First-principles data

compound, symmetry, system, method, remark, result
V5O12, C2, at 300 K, r2SCAN+U, -, ω at 50% κph accumulation (100 nm grains) 93 1/cm; ω at 90% κph accumulation (100 nm grains) 698 1/cm
InGa2N2As, P3m1, at 5 GPa, r2SCAN, without LO-TO splitting, maximum zone-center phonon frequency (no LO-TO splitting) 666 1/cm
rhombohedral Ta-Co-Cu compound Ta2Co3Cu, #166, -, CHGNet 0.3.0 (machine-learned potential), -, lowest optical-branch frequency at the BZ center (negative for an imaginary mode) -83.53 1/cm
VRu2Ga, Fm-3m, -, vdW-DF-cx, -, average DOS within approximately ±0.4 eV of the Fermi level 0.316 states/eV per atom
SrLa3Se4, Cmmm, -, r2SCAN+rVV10, -, interband ε2 at 0.5 eV 27; interband ε2 at 0.75 eV 5.4; interband ε2 at 1 eV 2.3; interband ε2 at 1.25 eV 1.6; interband ε2 at 1.5 eV 1.6; interband ε2 at 2 eV 3.1
orthorhombic Zr3Cu4Si4 (zirconium copper silicide), #71, "(001) surface plane, terminated by half a plane of Zr over ZrSi2", r2SCAN, -, electron work function 3.26 eV
orthorhombic Ca5Bi6O8Cl12, #71, -, r2SCAN, -, per-atom electron population of the occupied Cl(3p) states 5.7; band center ε_3p − E_VBM of occupied Cl states -1.87 eV
hexagonal K3Bi(10-10) covered by hexagonal YGa2(10-11), -, -, r2SCAN+rVV10, this method failed a lab check: work of separation, separation work 0.656 J/m2
tetragonal Co3Ir4Sb (cobalt iridium antimonide), #123, -, r2SCAN, -, "magnetisation μ_0M computed with the r²SCAN functional 0.36 T; μ0H_a (r2SCAN, self-consistent) 24.2 T; self-consistent r2SCAN energy-product limit 25 kJ/m³; dimensionless magnetic hardness calculated self-consistently with r²SCAN 5.81"
monoclinic silicon(IV) selenide (SiSe2), #15, -, r2SCAN, -, "calculated direct gap Eg,dir 1.220 eV"
hexagonal K3DySi2O7, #193, -, r2SCAN, 4f levels left out, E_above_hull 0.0 meV per atom; mass per unit volume 3.70 g cm⁻³
tetragonal Y-Au-In compound Y4Au3In, #123, -, r2SCAN, -, second-order elastic constant C11 130 GPa; second-order elastic constant C12 52.7 GPa; second-order elastic constant C13 69.1 GPa; second-order elastic constant C33 116 GPa; second-order elastic constant C44 39.7 GPa; second-order elastic constant C66 25.0 GPa
tetragonal NaGdSi2N4, #82, -, "r2SCAN+U ΔSCF, scaled to measurement", -, est. first 4f-to-5d transition energy of Ce(III) in absorption 2.96 eV
Co2SiO4, Pnma, -, r2SCAN+U, -, minimum Si–O interatomic distance 1.62 Å; minimum Co–O interatomic distance 2.05 Å
monoclinic BaLaThCu3Bi4, #9, "temperature: 300, bands: hse06, carriers: holes, doping: 19", "AMSET without the carriers' screening of phonons (r2SCAN's bands fitted to HSE06's, with spin-orbit coupling)", -, "Seebeck coefficient calculated with AMSET at room temperature and a hole concentration of 10¹⁹ cm⁻³ 324 μV/K; p-type PF_max (AMSET, 300 K) 43.6 μW/(cm K²); peak thermoelectric power factor (PF) for holes along the most favorable axis calculated with AMSET at room temperature 47.9 μW/(cm K²); AMSET peak σS² along the most favorable axis divided by σS² along the least favorable axis at equal p-type doping and 300 K 1.2; figure of merit zT at room temperature and optimal hole doping, using an assumed value of κl 0.73"
orthorhombic Li2Mg2(SO4)3, #60, Al substituting for Mg, HSE06, -, transition level (-1/+1) above Ev 5.14 eV; transition level (-1/+1) below Ec 2.63 eV